Simulation summary

RhSn₄ (P4/nbm), (101) facet, 8.5 Å thick film by r2SCAN => workfunction 4.43 eV
Ag₂NbO₃ (R3̄) by r2SCAN => heat of formation -1.73 eV atom⁻¹
ZrTa₃Nb₄ (P4/mmm) by r2SCAN => orbital-resolved DOS at E_F for Zr 4d (eV⁻¹ per Zr atom) 1.42, orbital-resolved DOS at E_F for Ta 5d (eV⁻¹ per Ta atom) 1.13, orbital-resolved DOS at E_F for Nb 4d (eV⁻¹ per Nb atom) 1.39
NiAl5 (I4/mcm) by r2SCAN => V_zz(Ni) 0.89 ×10²¹ V/m², EFG asymmetry parameter η at the Ni site 0.00, magnitude of e²qQ/h at the Ni site 3.47 MHz, Ni NQR frequency ν_NQR (highest line) 1.73 MHz
RbAmO₂ (R3̄m) by r2SCAN => V_zz(Rb) -9.94 ×10²¹ V/m², EFG asymmetry parameter η at the Rb site 0.00, magnitude of e²qQ/h at the Rb site 32.1 MHz, Rb NQR frequency ν_NQR (highest line) 16.0 MHz, V_zz(O) 1.20 ×10²¹ V/m², EFG asymmetry parameter η at the O site 0.00
K3Zn2F9 (P-3m1) by r2SCAN => abs. cross section per particle volume (small sphere in water, 400–700 nm) 8.8 μm²/μm³, abs. cross section per particle volume (small sphere in water, 700–1350 nm) 20 μm²/μm³
Ba6AsP2O (P21/c) by r2SCAN+rVV10 => saturation magnetisation μ_0M_s 0.034 T, P(E_F) 95 %
BeZnSnPbAs4 (I-4) by BEEF-vdW => cell volume per atom 25.6 Å3/atom